Simulation summary

Na2CoAgH6 [P-3m1] / r2SCAN / conduction-band density-of-states effective mass 1.3 mₑ / effective DOS N_c (T = 300 K) 3.9e+19 cm^-3 / energy difference between the first and second conduction bands 1.33 eV / hole effective mass 14 mₑ / valence band DOS mass 34 mₑ / VB effective density of states at 300 K 4.9e+21 cm^-3
Fr2SeO3 [P-3m1] / r²SCAN+rVV10 / conduction-band density-of-states effective mass 5.1 mₑ / effective DOS N_c (T = 300 K) 2.9e+20 cm^-3 / energy difference between the first and second conduction bands 0.20 eV / hole effective mass 2.7 mₑ / valence band DOS mass 5.1 mₑ / VB effective density of states at 300 K 2.9e+20 cm^-3
TiFeIrAl [F-43m] / r2SCAN / conduction-band density-of-states effective mass 4.7 mₑ / effective DOS N_c (T = 300 K) 2.6e+20 cm^-3 / energy difference between the first and second conduction bands 0.00 eV / hole effective mass 0.45 mₑ / valence band DOS mass 1.0 mₑ / VB effective density of states at 300 K 2.6e+19 cm^-3
C11H12CoN2O4 [P-1] / r²SCAN+rVV10 / conduction-band density-of-states effective mass 10 mₑ / effective DOS N_c (T = 300 K) 7.9e+20 cm^-3 / E(next same-spin CB) − E(lowest CB) 0.36 eV / valence band DOS mass 21 mₑ / VB effective density of states at 300 K 2.3e+21 cm^-3 / energy offset ΔE to the next same-spin valence band 0.05 eV
Ca2CoTaO6 [P2_1/m] / r²SCAN+U / conduction-band density-of-states effective mass 29 mₑ / effective DOS N_c (T = 300 K) 4e+21 cm^-3 / E(next same-spin CB) − E(lowest CB) 0.00 eV / hole effective mass 1.8 mₑ / valence band DOS mass 6.2 mₑ / VB effective density of states at 300 K 3.8e+20 cm^-3
cubic ScN / r2SCAN / conduction-band density-of-states effective mass 0.74 mₑ / effective DOS N_c (T = 300 K) 1.6e+19 cm^-3 / energy difference between the first and second conduction bands 4.65 eV / hole effective mass 0.42 mₑ / valence band DOS mass 0.98 mₑ / VB effective density of states at 300 K 2.4e+19 cm^-3
Ba3PbF8 [I4/mmm] / r2SCAN / conduction-band density-of-states effective mass 1.4 mₑ / effective DOS N_c (T = 300 K) 4.3e+19 cm^-3 / energy difference between the first and second conduction bands 0.40 eV / hole effective mass 4.6 mₑ / valence band DOS mass 7.4 mₑ / VB effective density of states at 300 K 5e+20 cm^-3
Al3CrS6 [R3] / r2SCAN / conduction-band density-of-states effective mass 4.4 mₑ / effective DOS N_c (T = 300 K) 2.4e+20 cm^-3 / E(next same-spin CB) − E(lowest CB) 0.06 eV / hole effective mass 1.4 mₑ / valence band DOS mass 3.2 mₑ / VB effective density of states at 300 K 1.4e+20 cm^-3
RaThN2 [P6_3/mmc] / r2SCAN / conduction-band density-of-states effective mass 0.95 mₑ / effective DOS N_c (T = 300 K) 2.3e+19 cm^-3 / energy difference between the first and second conduction bands 0.97 eV / hole effective mass 0.82 mₑ / valence band DOS mass 1.2 mₑ / VB effective density of states at 300 K 3.5e+19 cm^-3
Li2MnI4 [I-42m] / r²SCAN+U+rVV10 / conduction-band density-of-states effective mass 24 mₑ / effective DOS N_c (T = 300 K) 2.9e+21 cm^-3 / E(next same-spin CB) − E(lowest CB) 0.00 eV / hole effective mass 1.9 mₑ / valence band DOS mass 1.7 mₑ / VB effective density of states at 300 K 5.7e+19 cm^-3
Cs3(B12H12)Cl [R-3m] / r2SCAN / conduction-band density-of-states effective mass 0.44 mₑ / effective DOS N_c (T = 300 K) 7.2e+18 cm^-3 / energy difference between the first and second conduction bands 0.36 eV / hole effective mass 3.7 mₑ / valence band DOS mass 14 mₑ / VB effective density of states at 300 K 1.3e+21 cm^-3
K3YSb2Te6 [C2/m] / r²SCAN+rVV10 / conduction-band density-of-states effective mass 0.85 mₑ / effective DOS N_c (T = 300 K) 2e+19 cm^-3 / energy difference between the first and second conduction bands 0.33 eV / hole effective mass 0.64 mₑ / valence band DOS mass 3.7 mₑ / VB effective density of states at 300 K 1.8e+20 cm^-3
TlH2PO4 [P2_1/c] / r2SCAN / conduction-band density-of-states effective mass 2.4 mₑ / effective DOS N_c (T = 300 K) 9.3e+19 cm^-3 / energy difference between the first and second conduction bands 0.00 eV / hole effective mass 2.5 mₑ / valence band DOS mass 3.3 mₑ / VB effective density of states at 300 K 1.5e+20 cm^-3
Lu2Zr2O7 [C2/m] / r2SCAN / conduction-band density-of-states effective mass 0.51 mₑ / effective DOS N_c (T = 300 K) 9e+18 cm^-3 / energy difference between the first and second conduction bands 0.61 eV / hole effective mass 3.1 mₑ / valence band DOS mass 3.4 mₑ / VB effective density of states at 300 K 1.6e+20 cm^-3
Ag3NbSe4 [P-43m] / r²SCAN+rVV10 / conduction-band density-of-states effective mass 2.8 mₑ / effective DOS N_c (T = 300 K) 1.1e+20 cm^-3 / energy difference between the first and second conduction bands 0.29 eV / hole effective mass 0.74 mₑ / valence band DOS mass 1.9 mₑ / VB effective density of states at 300 K 6.5e+19 cm^-3
Cs3CuBr5 [Ibam] / r²SCAN+rVV10 / conduction-band density-of-states effective mass 9.0 mₑ / effective DOS N_c (T = 300 K) 6.8e+20 cm^-3 / E(next same-spin CB) − E(lowest CB) 0.00 eV / spin splitting between the conduction band edges 4.07 eV / hole effective mass 3.0 mₑ / valence band DOS mass 2.4 mₑ
matlockite-type SmOCl / r2SCAN / conduction-band density-of-states effective mass 0.52 mₑ / effective DOS N_c (T = 300 K) 9.5e+18 cm^-3 / energy difference between the first and second conduction bands 0.36 eV / hole effective mass 2.0 mₑ / valence band DOS mass 7.9 mₑ / VB effective density of states at 300 K 5.5e+20 cm^-3
K6MnTe4 [P6_3mc] / r²SCAN+rVV10 / conduction-band density-of-states effective mass 0.41 mₑ / effective DOS N_c (T = 300 K) 6.5e+18 cm^-3 / E(next same-spin CB) − E(lowest CB) 0.67 eV / hole effective mass 3.0 mₑ / valence band DOS mass 6.4 mₑ / VB effective density of states at 300 K 4.1e+20 cm^-3
Cs2LiMnO4 [Cmc2_1] / r²SCAN+U / conduction-band density-of-states effective mass 12 mₑ / effective DOS N_c (T = 300 K) 1e+21 cm^-3 / E(next same-spin CB) − E(lowest CB) 0.03 eV / hole effective mass 7.3 mₑ / valence band DOS mass 8.0 mₑ / VB effective density of states at 300 K 5.7e+20 cm^-3
CePaAsN2 [I4mm] / r2SCAN / conduction-band density-of-states effective mass 14 mₑ / effective DOS N_c (T = 300 K) 1.3e+21 cm^-3 / energy difference between the first and second conduction bands 0.00 eV / hole effective mass 0.64 mₑ / valence band DOS mass 1.7 mₑ / VB effective density of states at 300 K 5.4e+19 cm^-3
Dy2HfS5 [Pnma] / r2SCAN / conduction-band density-of-states effective mass 0.72 mₑ / effective DOS N_c (T = 300 K) 1.5e+19 cm^-3 / energy difference between the first and second conduction bands 0.40 eV / hole effective mass 0.71 mₑ / valence band DOS mass 0.68 mₑ / VB effective density of states at 300 K 1.4e+19 cm^-3
(NH4)2MnCl4·2H2O [I-42m] / r²SCAN+U+rVV10 / conduction-band density-of-states effective mass 0.41 mₑ / effective DOS N_c (T = 300 K) 6.6e+18 cm^-3 / E(next same-spin CB) − E(lowest CB) 0.27 eV / hole effective mass 2.8 mₑ / valence band DOS mass 4.4 mₑ / VB effective density of states at 300 K 2.3e+20 cm^-3
ZnNi2O4 [Cm] / r²SCAN+U / conduction-band density-of-states effective mass 1.0 mₑ / effective DOS N_c (T = 300 K) 2.6e+19 cm^-3 / E(next same-spin CB) − E(lowest CB) 0.21 eV / spin splitting between the conduction band edges 0.40 eV / hole effective mass 3.2 mₑ / valence band DOS mass 2.6 mₑ